B33 HfNi, partner: GaN(10-10), face: (0 0 1) | r2SCAN+rVV10 with HSE06's edges | Schottky barrier for electrons against GaN(10−10) by r2SCAN+rVV10 with HSE06's edges 1.01 eV | Schottky barrier for holes against GaN(10−10) by r2SCAN+rVV10 with HSE06's edges 2.24 eV